{"compound": "HfZr3Au2", "space_group": "P4mm", "method": "vdW-DF3-opt1", "cell volume [Å³]": 122.6, "number of formula units Z": 1, "volume per atom [Å³]": 20.44}
{"compound": "MoO3", "space_group": "Pm-3m", "method": "LAK", "conventional cell volume (Z = 1) [Å³]": 55.24}
{"compound": "orthorhombic Co-Pt-Ni compound CoPt6Ni5", "space_group": "Cmmm", "method": "PET-OMat-S (machine-learned potential)", "cell volume [Å³]": 320.2, "number of formula units Z": 2}
{"compound": "NaSrBr3", "space_group": "R3c", "method": "r²SCAN", "unit-cell volume (hexagonal axes, Z = 6) [Å³]": 1015}
{"compound": "monoclinic SnGeSi10", "space_group": "Cm", "method": "GGA-PBE", "unit cell volume [Å³]": 523.1, "number of atoms in the cell": 24}
{"compound": "B2 GdAg", "space_group": "Pm-3m", "method": "GGA-PBEsol", "cell volume V (2 atoms) [Å³]": 47.01}
{"compound": "orthorhombic titanium rhodium tin germanide (Ti3Rh6Sn2Ge)", "space_group": "Immm", "method": "optB88-vdW", "volume of the unit cell (24 atoms) [Å³]": 369.0}
{"compound": "rhombohedral Sr-Ca-Mg-Au compound SrCa2MgAu4", "space_group": "R-3m", "method": "r²SCAN", "cell volume V (hexagonal axes, Z = 3) [Å³]": 566.2, "volume per atom [Å³]": 23.59}